Calculated properties

Task: estimate the r²SCAN result for As3 Fe4 in C2/m.
Answer: states at the Fermi level per eV per atom of its element (Fe 3d) 0.75, states at the Fermi level per eV per atom of its element (As 4s) 0.044 and states at the Fermi level per eV per atom of its element (As 4p) 0.24

Task: estimate the r²SCAN result for Co1 Cu1 Ga1 Ni1 in F-43m.
Answer: states at the Fermi level per eV per atom of its element (Co 3d) 0.59, states at the Fermi level per eV per atom of its element (Ni 3d) 0.39, states at the Fermi level per eV per atom of its element (Cu 3d) 0.16, states at the Fermi level per eV per atom of its element (Ga 4s) 0.036 and states at the Fermi level per eV per atom of its element (Ga 4p) 0.24

Q: What does r²SCAN give for Au1 Pt2 Zn6 in C2/m?
A: The states at the Fermi level per eV per atom of its element (Pt 5d) is 0.16, the states at the Fermi level per eV per atom of its element (Au 5d) is 0.066 and the states at the Fermi level per eV per atom of its element (Zn 3d) is 0.006.

Q: What does r²SCAN give for Ga6 Ir1 Sc2 in Cmmm?
A: The states at the Fermi level per eV per atom of its element (Sc 3d) is 0.52, the states at the Fermi level per eV per atom of its element (Ir 5d) is 0.35, the states at the Fermi level per eV per atom of its element (Ga 4s) is 0.032 and the states at the Fermi level per eV per atom of its element (Ga 4p) is 0.18.

Q: What does r²SCAN give for MoPt12Ga3 in P4/mmm?
A: The states at the Fermi level per eV per atom of its element (Mo 4d) is 0.89, the states at the Fermi level per eV per atom of its element (Pt 5d) is 0.58, the states at the Fermi level per eV per atom of its element (Ga 4s) is 0.026 and the states at the Fermi level per eV per atom of its element (Ga 4p) is 0.071.

Task: estimate the r²SCAN result for Cu3 N1 Ti3 in Fd-3m.
Answer: states at the Fermi level per eV per atom of its element (Ti 3d) 1.31, states at the Fermi level per eV per atom of its element (Cu 3d) 0.19 and states at the Fermi level per eV per atom of its element (N 2p) 0.039

Q: What does r²SCAN give for Ti2Ta2C3 in C2/m?
A: The states at the Fermi level per eV per atom of its element (Ti 3d) is 0.55, the states at the Fermi level per eV per atom of its element (Ta 5d) is 0.33 and the states at the Fermi level per eV per atom of its element (C 2p) is 0.050.

Task: estimate the r²SCAN result for Pt2B in P63/mmc.
Answer: states at the Fermi level per eV per atom of its element (Pt 5d) 0.57 and states at the Fermi level per eV per atom of its element (B 2p) 0.40

Q: What does r²SCAN give for Ag1 Pt15 Zn4 in P4/mmm?
A: The states at the Fermi level per eV per atom of its element (Pt 5d) is 0.87, the states at the Fermi level per eV per atom of its element (Ag 4d) is 0.13 and the states at the Fermi level per eV per atom of its element (Zn 3d) is 0.016.

Q: What does r²SCAN give for Ge2 Mg3 Pt2 in Pbcm?
A: The states at the Fermi level per eV per atom of its element (Pt 5d) is 0.13, the states at the Fermi level per eV per atom of its element (Ge 4s) is 0.030 and the states at the Fermi level per eV per atom of its element (Ge 4p) is 0.29.

Q: What does r²SCAN give for Ba3 Li4 Sn8 in C2/m?
A: The states at the Fermi level per eV per atom of its element (Ba 5d) is 0.16, the states at the Fermi level per eV per atom of its element (Sn 5s) is 0.021 and the states at the Fermi level per eV per atom of its element (Sn 5p) is 0.16.

Task: estimate the r²SCAN result for Sr3Ga3Al in C2/m.
Answer: states at the Fermi level per eV per atom of its element (Sr 4d) 0.40, states at the Fermi level per eV per atom of its element (Ga 4s) 0.020, states at the Fermi level per eV per atom of its element (Ga 4p) 0.58 and states at the Fermi level per eV per atom of its element (Al 3p) 0.22